At the r2SCAN level, the strontium iron fluoride SrFeF6 [No. 148] (remark: doubtful: two programs disagree under PBEsol) shows an average volume per atom of 14.6 Å³ per atom.